{"formula": "Ca3 Ga8", "sg": "Immm", "xc": "r2SCAN meta-GGA", "average interband ε₂ between 800 and 2500 nm": 23}